First-principles data

1. macedonite (PbTiO3), point defect N_O, Wyckoff 2c, x = 0.5, y = 0, z = 0.35, in the chemical potential limit that most favors the defect: r2SCAN with HSE06 band edges formation energy with Fermi level in mid gap 2.34 eV
2. IrCu3 [#221]: DFT (PBEsol) bulk modulus 219 GPa
3. Sr4Ga6O12S [#217]: SevenNet-l3i5 (machine-learned potential) (remark: without LO-TO splitting) top optical phonon 746 cm⁻¹
4. C2H5N11O2 [#2]: r2SCAN+rVV10 shifted to the HSE06 gap refractive index at long wavelengths 1.72, electronic permittivity 2.95, refractive index at 589 nm 1.75, birefringence at long wavelengths 0.317, birefringence at 589 nm 0.340, Abbe number 26
5. MgCuIn2 [Cmcm]: DFT (r2SCAN) absorption of a small sphere in water (400 to 700 nm) 7.7 μm²/μm³, absorption of a small sphere in water (700 to 1350 nm) 3.0 μm²/μm³
6. Pb2SnS3, (100) film, about 8 Å thick ({110} on the underlying cubic axes), with Cd for the outermost Pb: rVV10 mean distance to the nearest neighbour 2.672 Å, height between the outermost atoms 7.189 Å, distance from a replaced site to the nearest atom of the rest of the film 2.587 Å
7. V2Si [#140]: DFT (PBEsol) (remark: without LO-TO splitting) top optical phonon 526 cm⁻¹
8. orthorhombic Bi2Se3 [Pnma], Bi on Se's site, site 4c at 0.22 0.25 0.3: hybrid DFT (HSE06) transition level above valence band (+3/+1) 0.74 eV, transition level below conduction band (+3/+1) 0.78 eV, transition level above valence band (+1/-1) 0.96 eV, transition level below conduction band (+1/-1) 0.57 eV
9. AgAl3P2Se2 [P-4m2]: SOGGA11-X computed band gap 4.04 eV
10. NbB/AlGaSb2(110): r2SCAN with HSE06 band edges (remark: this method failed its lab check) electron barrier 0.19 eV, hole barrier 0.66 eV
11. KCdSb [#194]: DFT (r2SCAN) lowest optical phonon at the zone centre (negative if imaginary) 33.52 cm⁻¹
12. TiCu6Zn5 [#65]: DFT (r2SCAN) states at the Fermi level per eV per atom of its element (Ti 3d) 1.43, states at the Fermi level per eV per atom of its element (Cu 3d) 0.071, states at the Fermi level per eV per atom of its element (Zn 3d) 0.007
13. RbAuH2I4 [#23]: DFT-LDA energy of formation -0.64 eV per atom
14. cubic Sc2O3 [Ia-3], F on O's site next to Si on Sc's site: hybrid DFT (HSE06) binding energy (positive if they attract) (F_O(+1) + Si_Sc(+1) → F_O–Si_Sc(+2)) 0.20 eV, binding energy (positive if they attract) (F_O(+1) + Si_Sc(-1) → F_O–Si_Sc(0)) 0.97 eV, binding energy (positive if they attract) (F_O(-1) + Si_Sc(-1) → F_O–Si_Sc(-2)) 1.06 eV
15. Ag2ReF7 [#15]: DFT (r2SCAN) Neel temperature 4.7 K, mean field temperature 20 K, Curie Weiss temperature -23 K, magnon bandwidth 5.7 meV, fastest magnon speed 3.6 km/s, slowest magnon speed 0.10 km/s
16. HfZrN2O [#107], at a pressure of 3 GPa: DFT (r2SCAN) lowest optical phonon at the zone centre (negative if imaginary) 161.0 cm⁻¹, mean lattice thermal conductivity at 300 K 19.42 W/(m K), mean lattice thermal conductivity at 300 K with a single isotope of each element 19.52 W/(m K)